r2SCAN run on Pd2Ni (space group P4/mmm) finished: elastic shear modulus = 70 GPa, Young's modulus = 187 GPa
r2SCAN run on Mo3Dy2Si4 (space group P21/c) finished: elastic shear modulus = 106 GPa, Young's modulus = 262 GPa, Poisson's coefficient ν = 0.24, density = 8.02 g/cm³, modulus of hydrostatic compression = 166 GPa, universal anisotropy index (5G_V/GR + KV/KR − 6) = 0.08
r²SCAN+rVV10 run on Al2Ca4Si2O11 (space group C2) finished: elastic shear modulus = 92 GPa, Young's modulus = 230 GPa
r2SCAN run on Ir2NiCr2 (space group C2/m) finished: elastic shear modulus = 126 GPa, Young's modulus = 317 GPa, Poisson's coefficient ν = 0.26, density = 14 g/cm³, modulus of hydrostatic compression = 218 GPa, universal anisotropy index (5G_V/GR + KV/KR − 6) = 0.53
PBEsol run on Be3Ni2Si (space group P-3m1) finished: elastic shear modulus = 79 GPa, Young's modulus = 208 GPa
r2SCAN run on SnZr3Sc (space group P-1) finished: elastic shear modulus = 36.9 GPa, Young's modulus = 97.7 GPa, Poisson's coefficient ν = 0.32, density = 6.34 g/cm³, modulus of hydrostatic compression = 92.0 GPa, universal anisotropy index (5G_V/GR + KV/KR − 6) = 0.56
r2SCAN run on AuPt2RhBa6 (space group R3) finished: elastic shear modulus = 10.3 GPa, Young's modulus = 27.2 GPa, Poisson's coefficient ν = 0.32, density = 6.38 g/cm³, modulus of hydrostatic compression = 25.7 GPa, universal anisotropy index (5G_V/GR + KV/KR − 6) = 0.26
r²SCAN+rVV10 run on CuGeSiP3 (space group Cm) finished: elastic shear modulus = 60 GPa, Young's modulus = 150 GPa
r²SCAN+U run on CuMg30NiO32 (space group P4/mmm) finished: elastic shear modulus = 125 GPa, Young's modulus = 300 GPa, Poisson's coefficient ν = 0.20, density = 3.81 g/cm³, modulus of hydrostatic compression = 168 GPa, universal anisotropy index (5G_V/GR + KV/KR − 6) = 0.29
r2SCAN run on AuCo3Si6 (space group R-3m) finished: elastic shear modulus = 47.5 GPa, Young's modulus = 130 GPa, Poisson's coefficient ν = 0.37, density = 6.71 g/cm³, modulus of hydrostatic compression = 167 GPa, universal anisotropy index (5G_V/GR + KV/KR − 6) = 1.9
r2SCAN run on InZn3Sr4 (space group Pmm2) finished: elastic shear modulus = 10.9 GPa, Young's modulus = 28.8 GPa, Poisson's coefficient ν = 0.32, density = 4.22 g/cm³, modulus of hydrostatic compression = 26.1 GPa, universal anisotropy index (5G_V/GR + KV/KR − 6) = 1.8
r²SCAN+rVV10 run on Mg3Te2Se (space group Cmc21) finished: elastic shear modulus = 14 GPa, Young's modulus = 38 GPa